Calculated properties

When Na3Cu3SeS2 in Cmcm is calculated with r2SCAN+rVV10, the cell volume V (36 atoms) is 786.6 Å³.